amorphous Ta0.55Si0.45O2.275 by r²SCAN+rVV10 (remark: a learned potential made the glass) -> constant-volume specific heat (harmonic approximation, 100 K) 0.152 kJ/(kg K), constant-volume specific heat (harmonic approximation, 150 K) 0.226 kJ/(kg K), constant-volume specific heat (harmonic approximation, 200 K) 0.285 kJ/(kg K), constant-volume specific heat (harmonic approximation, 250 K) 0.333 kJ/(kg K), constant-volume specific heat (harmonic approximation, 300 K) 0.371 kJ/(kg K), constant-volume specific heat (harmonic approximation, 400 K) 0.425 kJ/(kg K)
I-42d ZnGeAs2(110) on P-4m2 AlInP2(112) [zincblende (110)], fit 2 by HSE06 hybrid DFT (remark: not checked against measurements) -> band offset VBM(film) − VBM(substrate) 0.74 eV, band offset CBM(film) − CBM(substrate) -0.40 eV
Hg3Tl4S2 in C2/m by r²SCAN+rVV10 -> 5d-projected electron count per Hg site in the occupied bands 9.9, mercury 5d band centre (filled states only, Fermi level at zero) -7.05 eV, 6s-projected electron count per Tl site in the occupied bands 1.8, thallium 6s band centre (filled states only, Fermi level at zero) -5.37 eV, 6p-projected electron count per Tl site in the occupied bands 1.4, 3p-projected electron count per S site in the occupied bands 4.6
P6/mmm YSi2(10-10) on Fm-3m CaF2(111) by r²SCAN+rVV10 with HSE06 band edges (remark: this method failed a lab check: a barrier's change between two metals on one substrate) -> electron Schottky barrier 3.26 eV, hole Schottky barrier 6.23 eV
Bi4ZrHf3 in Pmmn by r²SCAN+rVV10 -> exfoliation energy per unit area 31.0 meV/Å^2, exfoliation energy 114 meV per atom, N(EF) of the monolayer 0.52 per eV per atom, monolayer WF 4.56 eV, layer height h from lowest to highest nucleus 4.52 Å
PuY3Cs3S8 in R-3m by r²SCAN+rVV10 -> energy above the convex hull 8 meV per atom, atomization energy per atom 5.02 eV/atom, crystal density 4.25 g/cm³, formation energy E_f calculated with spin–orbit coupling (SOC) -2.109 eV/atom
Bi2RhSc6 in P-62m by r2SCAN meta-GGA -> volume-normalized absorption cross section of a small nanosphere in water (400–700 nm) 14 μm²/μm³, volume-normalized absorption cross section of a small nanosphere in water (700–1350 nm) 6.8 μm²/μm³
Pnna GeAsSe(001) on R-3c TeO3(01-12) by r²SCAN+rVV10 -> interface separation energy 0.98 J m⁻², shortest interatomic distance across the interface 1.78 Å, interface dipole barrier -3.18 eV
Sc2RuPt3Si4 in P-4m2 by r2SCAN meta-GGA -> optical reflectivity R at 450 nm 47 %, optical reflectivity R at 550 nm 51 %, optical reflectivity R at 633 nm 51 %, optical reflectivity R at 650 nm 51 %
Na3Al(HPO4)(PO4)(OH) in C2/m by r2SCAN meta-GGA -> high-frequency dielectric constant 2.33, ionic dielectric constant ε_ion 4.90, real part of the refractive index 1.52, double refraction 0.032, sub-bandgap reflectance 0.043, electronic polarizability 13.7 Å³ per formula unit
Al6P2AsSb3 in P3m1, +1.5% biaxial strain in the (11-20) plane by optB88-vdW -> E_strain 4.507 meV per atom, mean in-plane stress (negative in compression) 1.886 GPa
InAg3Ba4 in Pmm2 by r2SCAN meta-GGA -> formation energy from the elements -0.3 eV/atom
Ga5Sc4Ca in P4/mmm, (101) slab, 9.9 Å film by r²SCAN+D3(BJ)-ATM+SOC -> average DOS within approximately ±0.2 eV of the Fermi level 0.566 states/eV per atom
AlGa4Cu in I4/mcm by r2SCAN meta-GGA -> 3p-projected electron count per Al site in the occupied bands 2.1, aluminum 3p band centre (filled states only, Fermi level at zero) -4.84 eV
C10H10N2O8 in P-1 by r²SCAN + spin-orbit coupling -> valence-band spin-splitting energy 0.00 meV, valence-band spin-splitting strength αv 0.00 eV Å, conduction band spin-splitting energy 0.00 meV, conduction-band spin-splitting constant α 0.00 eV Å
CaPtZn2 in Pnma by r2SCAN meta-GGA -> modulus of rigidity (G) 23 GPa, elastic modulus (E) 64 GPa
amorphous Si0.55K0.23Mg0.22O1.435 by r²SCAN+rVV10 (remark: a learned potential made the glass) -> minimum thermal conductivity κ_min at 300 K from the Cahill model 0.94 W/(m·K), high-temperature limit of the Cahill-Pohl minimum thermal conductivity 1.1 W/(m·K), longitudinal elastic wave speed 5.25 km/s, transverse sound velocity 3.08 km/s
Ag2PO4 in P2_1/m by r2SCAN meta-GGA -> DOS at the Fermi level 0.25 per eV per atom
ScAgGa in Imm2 by MS-B86bl -> average DOS within approximately ±0.4 eV of the Fermi level 0.546 states/eV per atom
YMg11Pt in C2/m by r2SCAN meta-GGA (remark: metallic, and in good metals electrons carry most of the heat) -> ratio of bulk to shear moduli (K/G) 1.62, longitudinal sound velocity 5.29 km/s, sound velocity vT (shear mode) 3.08 km/s, mean sound velocity vm 3.41 km/s, Debye temperature 363 K, lower limit of lattice thermal conductivity 0.81 W/(m·K)
Zr2HfN4 in Cmcm by r²SCAN + spin-orbit coupling (remark: The undoped crystal's own electrons and holes change the coefficient by 10 μV/K or more up to 10¹⁸ per cm³ at 300 K, up to 10¹⁹ at 600 K and up to 10²⁰ at 900 K, and the second set's often at heavier doping and lower temperature too. Those values, of which some even have their sign reversed, hang on the gap, and on giving electrons and holes the same relaxation time. r2SCAN usually makes a gap too narrow. HSE06 gives these bands a gap of 0.71 eV) -> undoped Seebeck coefficient at 300 K in the density-of-states scattering model -339 uV/K, undoped Seebeck coefficient at 600 K in the density-of-states scattering model -197 uV/K, undoped Seebeck coefficient at 900 K in the density-of-states scattering model -149 uV/K
PbAgBr4 in P2_1/c by r²SCAN+rVV10 -> electric field gradient Vzz at Ag -2.16 ×10²¹ V/m², EFG asymmetry (Ag) 0.90, electric field gradient Vzz at Pb 7.59 ×10²¹ V/m², EFG asymmetry (Pb) 0.52
RhNb in P4/mmm by r2SCAN meta-GGA -> ΔE for the lowest-energy site swap of two unlike atoms 1.27 eV
AgTiZr in I4mm, +2% uniaxial strain along [100], other dimensions held by r2SCAN meta-GGA -> lowest Γ-point phonon frequency excluding acoustic modes (imaginary reported as negative) 118.3 1/cm
Ca3Sr2Ba in P4/mmm, -1% biaxial strain in the (100) plane by r²SCAN+D3(BJ) -> V/N 50 Å³/atom
Al4GeSiAs4 in Pmn2_1 by HSE06 hybrid DFT -> calculated bandgap energy 1.6 eV
C4H12AgCsN2O8S4 in C2/c by r²SCAN+rVV10 shifted to the HSE06 gap -> n(0) 1.65, high-frequency dielectric constant 2.71, RI at 589 nm 1.66, birefringence Δn at long wavelengths 0.027, birefringence at a wavelength of 589 nm 0.029, Abbe number 60
MnCr2GeN in Pmm2 by r2SCAN meta-GGA -> 3d-projected electron count per Cr site in the occupied bands 4.9, chromium 3d band centre (filled states only, Fermi level at zero) -2.48 eV, 3d-projected electron count per Mn site in the occupied bands 5.5, manganese 3d band centre (filled states only, Fermi level at zero) -3.27 eV, 4s-projected electron count per Ge site in the occupied bands 1.5, germanium 4s band centre (filled states only, Fermi level at zero) -9.35 eV
La4Ni2Zn2BC in I4/mmm by r2SCAN meta-GGA -> V/N 22 Å³/atom
La4AuGeO in Cmcm by r2SCAN meta-GGA -> DOS at the Fermi level 0.56 per eV per atom
SnInCo in Fddd, Sn 3d core-level photoemission, reference: white tin, in space group 141 by r2SCAN meta-GGA -> binding energy below the Fermi energy 485.06 eV, core-level shift (CLS) 0.16 eV, initial-state component of the XPS chemical shift 0.02 eV, BE shift due to core-hole screening 0.14 eV
HfRb2Br4F2 in C2/m by r²SCAN+rVV10 -> electron effective mass mn* (density of states) 4.2 m0, effective density of states at the conduction band edge at 300 K 2.1e+20 cm^-3, energy separation to the next conduction band 1.12 eV, hole effective mass 1.7 m0, density of states effective mass of holes 1.9 m0, effective DOS Nv (T = 300 K) 6.8e+19 cm^-3